Within r²SCAN+rVV10, MnGa2 (No. 123) is found to have a cell volume V (Z = 1) of 48.27 Å³.

TiV5 (No. 10) was studied in DFT-r2SCAN, where its unit cell volume equals 83.31 Å³, its number of atoms in the cell equals 6 and its volume per atom equals 13.89 Å³.

Na2HgSiSSe3 (No. 8) was studied in PET-OMAD-S (machine-learned potential), where its volume of the conventional unit cell equals 394.6 Å³ and its number of formula units Z equals 2.

Within DFT-r2SCAN, GdFeB4 (No. 55) is found to have a cell volume of 234.2 Å³ and a number of formula units Z of 4.

hcp palladium was studied in GFN1-xTB (tight binding), where its volume of the conventional unit cell (2 atoms) equals 31.73 Å³ and its volume per atom equals 15.87 Å³.

Y2MgS3 (P-3m1) was studied in DFT-r2SCAN, where its unit cell volume (6 atoms) equals 120.7 Å³.

Within DFT-PBEsol, K2Ca2Cl5Br (No. 65) is found to have a unit cell volume of 620.4 Å³ and a number of formula units Z of 2.

Sc4Ag4Al3Ga (No. 44) was studied in DFT-PBEsol, where its conventional cell volume equals 436.8 Å³, its number of formula units Z equals 2 and its volume per atom equals 18.20 Å³.